{"formula": "rhombohedral Cu3ScSe3", "sg": "R-3", "xc": "HSE06", "birefringence Δn (λ = 193 nm, HSE06 bands)": 0.304, "real part of the complex refractive index at 193 nm from HSE06 bands": 2.29}